DFT results

| crystal | symmetry | theory | result |
|---|---|---|---|
| In4O5Te | C2/m | GGA-PBEsol | conventional cell volume 341.4 Å³; number of atoms in the cell 20; volume per atom 17.07 Å³ |
| ZnSiO3 | C2/m | GGA-PBE | volume of the conventional unit cell 196.8 Å³; number of atoms in the cell 20 |
| B3Ca4LaO10 | Cm | SCAN | volume of the unit cell (Z = 2) 460.8 Å³; volume per atom 12.80 Å³ |
| Cd3Se2Te | Imm2 | GGA-PBEsol | unit cell volume 360.2 Å³; number of formula units Z 2; volume per atom 30.02 Å³ |